{"compound": "MgTi4Se8", "space_group": "R-3m, rhombohedral", "method": "DFT-HSE06", "computed band gap E_g [eV]": 0.06}
{"compound": "Cd3ZnSe3Te", "space_group": "Cm, monoclinic", "system": "at 3 GPa", "method": "DFT-PBEsol", "lowest Γ-point phonon frequency excluding acoustic modes (imaginary reported as negative) [cm⁻¹]": 19.62}
{"compound": "Ca3MnAl3Si2", "space_group": "P-62m, hexagonal", "method": "DFT-r2SCAN", "density of states at the Fermi level [per eV per atom]": 0.28}
{"compound": "perovskite ZnGeO3", "space_group": "Pnma, orthorhombic", "method": "DFT-r2SCAN", "s11(0 K) [1/TPa]": 3.06, "s22(0 K) [1/TPa]": 3.45, "s33(0 K) [1/TPa]": 3.24, "s12(0 K) [1/TPa]": -0.93, "s13(0 K) [1/TPa]": -0.92, "s23(0 K) [1/TPa]": -0.79}